First-principles data

Formula, Symmetry, Theory, Mean Mo Bader volume [Å³], Mean Rh Bader volume [Å³], Mean Zn Bader volume [Å³]
Mo4Rh5Zn, "P4/mmm, #123", DFT-r2SCAN, 13.4, 15.7, 11.0